Bi8Te (Pnma); vdW-DF3-opt2; unit cell volume (36 atoms) 1266 Å³
Th$_{3}$Bi$_{4}$ (I$\bar{4}$3d, #220); r2SCAN+rVV10; unit cell volume 888.7 Å³; number of formula units Z 4; volume per atom 31.74 Å³
Mg3ZnS4 (P-43m); DFT (PBEsol); unit cell volume 173.4 Å³; number of atoms in the cell 8
Sc4TeSe5 (C2); SevenNet-l3i5+D3(BJ) (machine-learned potential); unit cell volume (20 atoms) 490.9 Å³
Ag$_{4}$AlVO$_{6}$ (F222, #22); PET-OMat-S (machine-learned potential); unit cell volume 1203 Å³; number of atoms in the cell 96
SrNiAuAg (R3m, #160); DFT (PBEsol); unit cell volume (hexagonal axes, Z = 3) 264.2 Å³
Sc$_{3}$Te$_{4}$ (I4/mmm, #139); r2SCAN meta-GGA; unit cell volume (Z = 2) 397.0 Å³
MnCoS (F$\bar{4}$3m, #216); DFT-LDA; unit cell volume 148.4 Å³; number of formula units Z 4
C$_{6}$H$_{16}$B$_{2}$Cl$_{4}$N$_{2}$ (P$\bar{1}$, #2); r2SCAN+D3(BJ); unit cell volume 292.9 Å³; number of atoms in the cell 30
Zn$_{3}$InGe$_{4}$O$_{12}$ (R3, #146); r2SCAN meta-GGA; unit cell volume (hexagonal axes) 633.0 Å³; number of formula units Z 3; volume per atom 10.55 Å³
Ge$_{7}$Sn$_{3}$ (Imm2, #44); DFT (PBEsol); unit cell volume 522.9 Å³; number of formula units Z 2; volume per atom 26.15 Å³
Sb$_{3}$As (R$\bar{3}$m, #166); DFT (PBE); unit cell volume (hexagonal axes, 24 atoms) 720.3 Å³; volume per atom 30.01 Å³
MnCr$_{3}$O$_{6}$ (Ibca, #73); r2SCAN meta-GGA; unit cell volume 804.0 Å³; number of atoms in the cell 80; volume per atom 10.05 Å³
MgGaTlSe$_{2}$Te$_{2}$ (C2, #5); r2SCAN+SOC; unit cell volume (14 atoms) 433.8 Å³
Fe$_{2}$CoPt$_{2}$Ni$_{3}$ (Pmmm, #47); SevenNet-0 (machine-learned potential); unit cell volume (8 atoms) 99.62 Å³
BaLaNi2As2 (P-3m1); HSE06 hybrid DFT; unit cell volume 132.6 Å³; number of atoms in the cell 6